We ran r2SCAN+rVV10 on beta-PbO and found that its unit-cell volume is 153.8 Å³, its number of formula units Z is 4 and its volume per atom is 19.22 Å³.
We ran PBE on Sr2HfGeO6 (space group Fm-3m) and found that its unit-cell volume is 509.7 Å³ and its number of atoms in the cell is 40.
When tetragonal Cu2MgSiTe4 (space group I-42m) is calculated with r2SCAN, the unit-cell volume (Z = 2) is 444.6 Å³.
When rhombohedral Ga2In3Sb5 (space group R3m) is calculated with HSE06, the unit-cell volume (hexagonal axes) is 978.8 Å³ and the number of formula units Z is 3.
When rhombohedral NbTiCSi (space group R3m) is calculated with PBE, the unit-cell volume (hexagonal axes, Z = 3) is 164.0 Å³.
When LiNbO3-type SnMnO3 is calculated with r2SCAN, the unit-cell volume (hexagonal axes, 30 atoms) is 351.9 Å³.
When tetragonal InPd5S (space group P4/mmm) is calculated with r2SCAN, the unit-cell volume (Z = 1) is 110.6 Å³.
We ran r2SCAN on tetragonal TiGdNaO4 (space group P-42_1m) and found that its unit-cell volume (28 atoms) is 354.5 Å³.
When rhombohedral Ga3AlMg2O8 (space group R-3m) is calculated with PBEsol+D3, the unit-cell volume (hexagonal axes) is 431.7 Å³, the number of atoms in the cell is 42 and the volume per atom is 10.28 Å³.
We ran r2SCAN on cubic TiBaO3 (space group Pm-3m) and found that its unit-cell volume is 64.31 Å³ and its number of formula units Z is 1.
We ran MACE-MPA-0 (machine-learned potential) on monoclinic AlGa2AsTe3 (space group Cm) and found that its unit-cell volume (14 atoms) is 416.4 Å³.
When rhombohedral YbOCl (space group R-3m) is calculated with r2SCAN+rVV10, the unit-cell volume (hexagonal axes, Z = 6) is 328.3 Å³.
We ran PBEsol on trigonal SnSi5C6 (space group P3m1) and found that its unit-cell volume (12 atoms) is 134.7 Å³.
When Sb3As (space group R-3m) is calculated with r2SCAN+rVV10, the unit-cell volume (hexagonal axes) is 697.3 Å³ and the number of formula units Z is 6.
When Tl3TmY2Te6 (space group C2/m) is calculated with r2SCAN+rVV10, the unit-cell volume is 811.7 Å³ and the number of atoms in the cell is 24.
When orthorhombic Ag8Cs2Te3Se3 (space group Pmm2) is calculated with PBEsol, the unit-cell volume is 417.5 Å³ and the number of formula units Z is 1.